Calculated properties

crystal & space group & theory & result \\
\hline
Cd3Te2Br2 & P-4m2 & r2SCAN+rVV10 & electron density-of-states effective mass 0.15 m_0; minimum directional electron effective mass 0.15 m_0; largest principal value of the conduction-band effective mass tensor 0.17 m_0; energy separation to the next conduction band at the CBM 2.06 eV; hole DOS mass 2.39 m_0; lowest hole effective mass in any crystal direction 0.55 m_0 \\
YOI & P4/nmm & r2SCAN+rVV10 & electron density-of-states effective mass 5.92 m_0; minimum directional electron effective mass 1.15 m_0; largest principal value of the conduction-band effective mass tensor 2.40 m_0; energy separation to the next conduction band at the CBM 0.00 eV; hole DOS mass 3.65 m_0; lowest hole effective mass in any crystal direction 0.51 m_0 \\
sinoite (disilicon dinitride oxide) & - & DFT-r2SCAN & electron density-of-states effective mass 0.46 m_0; minimum directional electron effective mass 0.44 m_0; largest principal value of the conduction-band effective mass tensor 0.50 m_0; energy separation to the next conduction band at the CBM 1.65 eV; hole DOS mass 2.93 m_0; lowest hole effective mass in any crystal direction 2.17 m_0 \\
TlCrS2 & R3m & DFT-r2SCAN & electron density-of-states effective mass 1.06 m_0; minimum directional electron effective mass 0.47 m_0; largest principal value of the conduction-band effective mass tensor 0.59 m_0; energy separation to the next conduction band at the CBM 1.74 eV; hole DOS mass 0.60 m_0; lowest hole effective mass in any crystal direction 0.28 m_0 \\
Ca$_3$GeSe$_4$ & Pmn2$_1$, No. 31 & r2SCAN+rVV10 & electron density-of-states effective mass 1.38 m_0; minimum directional electron effective mass 0.22 m_0; energy separation to the next conduction band at the CBM 0.41 eV; hole DOS mass 1.38 m_0; lowest hole effective mass in any crystal direction 0.27 m_0; splitting between the top two valence bands at the VBM 0.54 eV \\
Si$_3$As$_2$PCl$_3$ & P31m, No. 157 & r2SCAN+rVV10 & electron density-of-states effective mass 1.79 m_0; minimum directional electron effective mass 0.23 m_0; largest principal value of the conduction-band effective mass tensor 1.65 m_0; energy separation to the next conduction band at the CBM 1.01 eV; hole DOS mass 1.80 m_0; lowest hole effective mass in any crystal direction 0.42 m_0 \\
pyrochlore yttrium pyrogermanate & - & DFT-r2SCAN & electron density-of-states effective mass 0.34 m_0; minimum directional electron effective mass 0.35 m_0; largest principal value of the conduction-band effective mass tensor 0.35 m_0; energy separation to the next conduction band at the CBM 1.54 eV; hole DOS mass 11.00 m_0; lowest hole effective mass in any crystal direction 2.58 m_0 \\
magnesium gallium arsenide Mg$_3$Ga$_2$As$_4$ & C2, No. 5 & r2SCAN+rVV10 & electron density-of-states effective mass 0.18 m_0; minimum directional electron effective mass 0.13 m_0; largest principal value of the conduction-band effective mass tensor 0.26 m_0; energy separation to the next conduction band at the CBM 0.42 eV; hole DOS mass 1.29 m_0; lowest hole effective mass in any crystal direction 0.39 m_0 \\
Sc2Pt2SnTe & P-4m2 & DFT-r2SCAN & electron density-of-states effective mass 1.63 m_0; minimum directional electron effective mass 0.55 m_0; largest principal value of the conduction-band effective mass tensor 9.66 m_0; energy separation to the next conduction band at the CBM 0.05 eV; hole DOS mass 1.30 m_0; lowest hole effective mass in any crystal direction 0.42 m_0 \\
mercury(II) bromide iodide & Pmmn, No. 59 & r2SCAN+rVV10 & electron density-of-states effective mass 0.23 m_0; minimum directional electron effective mass 0.19 m_0; largest principal value of the conduction-band effective mass tensor 0.28 m_0; energy separation to the next conduction band at the CBM 1.43 eV; hole DOS mass 1.56 m_0; lowest hole effective mass in any crystal direction 0.38 m_0 \\
LiAgY2S4 & R-3m & DFT-r2SCAN & electron density-of-states effective mass 2.137 m_0; minimum directional electron effective mass 0.636 m_0; largest principal value of the conduction-band effective mass tensor 2.203 m_0; energy separation to the next conduction band at the CBM 0.41 eV; hole DOS mass 4.307 m_0; lowest hole effective mass in any crystal direction 0.62 m_0 \\
K2BaSnTe4 & I-42m & r2SCAN+rVV10 & electron density-of-states effective mass 0.39 m_0; minimum directional electron effective mass 0.36 m_0; largest principal value of the conduction-band effective mass tensor 0.44 m_0; energy separation to the next conduction band at the CBM 1.64 eV; hole DOS mass 1.17 m_0; lowest hole effective mass in any crystal direction 0.66 m_0 \\